First-principles data

Task: estimate the DFT-PBEsol result for rhombohedral YLi2O6I [R-3, no. 148] (pressure: 8 GPa).
Answer: lowest zone-centre optic mode frequency (negative when imaginary) 162.3 cm-1, average ε∞ 3.732, zero-frequency electronic refractive index (directional average) 1.932 and linear birefringence (e-ray index minus o-ray index) 0.029

Task: estimate the r2SCAN and r2SCAN+rVV10 result for W2TeSe3 [P3m1].
Answer: max. polar LO freq. 304 cm-1

Q: What does hybrid DFT (HSE06) give for Si on Cu's site in Cu2HgSiS4 [Pmn21]?
A: The trap level Et − Ev (+3/+1) is 0.52 eV and the trap depth Ec − Et (+3/+1) is 1.12 eV.

Task: estimate the DFT (r2SCAN) result for Ba2Pt6GeAs [R-3m].
Answer: optical dielectric constant (real part, 633 nm) 3.6 and imaginary permittivity ε″ at 633 nm 17

Task: estimate the DFT (r2SCAN) result for BaLa12Sn2MoO24 [P-1].
Answer: G 37 GPa and Young's modulus E 101 GPa

Task: estimate the DFT (r2SCAN) result for tetragonal Zn2Ir4TiMg [P4/mmm, no. 123].
Answer: Ti 3d partial density of states at the Fermi level per eV per Ti atom 0.36, Ir 5d partial density of states at the Fermi level per eV per Ir atom 0.37 and Zn 3d partial density of states at the Fermi level per eV per Zn atom 0.018

Task: estimate the DFT (LDA) result for the neutral Cu interstitial in rhombohedral Ga6InSb7 [R3m, no. 160] (pure-element reservoirs, 42-atom supercell) (remark: doubtful: it includes the strain energy of another functional's geometry).
Answer: E_f 1.2 eV

Task: estimate the r2SCAN+rVV10 result for rock-salt LaP.
Answer: C_abs/V of a small sphere in water (400–700 nm) 10 μm²/μm³ and C_abs/V of a small sphere in water (700–1350 nm) 4.8 μm²/μm³

Q: What does DFT (r2SCAN) give for orthorhombic Au7Pd5Ba [Imm2, no. 44]?
A: The mean interband ε″ (800–2500 nm) is 38.

Q: What does r2SCAN+SOC give for B20 CoSi (remark: The undoped crystal's own electrons and holes change the coefficient by 10 μV/K or more up to 10²¹ per cm³ at 300 K, up to 10²¹ at 600 K and up to 10²¹ at 900 K, and the second set's often at heavier doping and lower temperature too. Those values, of which some even have their sign reversed, hang on the overlap, and on giving electrons and holes the same relaxation time. HSE06 gives these bands no gap)?
A: The intrinsic σ/τ at 300 K is 15 ×10¹⁸ per Ω m s, the intrinsic σ/τ at 600 K is 23 ×10¹⁸ per Ω m s and the intrinsic σ/τ at 900 K is 34 ×10¹⁸ per Ω m s.

Q: What does EAM (force field) give for Cu2Al5 [I4/mmm] (-0.75% biaxial strain in the (100) plane)?
A: The energy relative to the unstrained structure is 1.111 meV atom⁻¹ and the average of the two in-plane principal stresses (tension taken as positive) is -1.661 GPa.

Q: What does hybrid DFT (HSE06) give for Ba2Pt3RhO12 [R-3m]?
A: The calculated electronic band gap is 0.0 eV.